DFT results

MS-PBEl gives Ru$_{2}$CuAl (P4/mmm, #123) a volume of the conventional unit cell (Z = 1) of 51.52 Å³.
MACE-MPA-0 (machine-learned potential) predicts that SrCaCo$_{4}$C$_{4}$ (I422, #97) has a volume of the conventional unit cell of 308.4 Å³ and a number of atoms in the cell of 20.
OFR2 predicts that silver indium selenide (P3m1, #156) has a volume of the conventional unit cell of 110.7 Å³, a number of atoms in the cell of 4 and a volume per atom of 27.68 Å³.
PET-MAD-S 1.6 (machine-learned potential) gives Sn5Ge4Si3 (P3m1) a volume of the conventional unit cell (12 atoms) of 324.8 Å³.